Computed values

[r2SCAN+rVV10] tetragonal Pb3SnTe4 (#123): average volume per atom = 34 A^3/atom
[DFT-r2SCAN] orthorhombic IrSbSc (#62): formation energy per atom = -0.9 eV/atom
[r2SCAN with HSE06 band edges] monoclinic BaMg3N4Ti (#8), nitrogen monovacancy, crystallographic site 2a located at 0.62, 0, 0.37 (remark: further charges may be stable): luminescence band width at room temperature for capture of an electron by the defect with charge +2 = 0.45 eV
[DFT-r2SCAN] rhombohedral Mg2MnS8Ti3(01-12) surface (#166), Ti2S4 termination above Mg and, on the other side, Mg termination above 2 S: average surface energy = 0.54 J/m², average isotropic surface stress (positive = tensile) = 1.4 N/m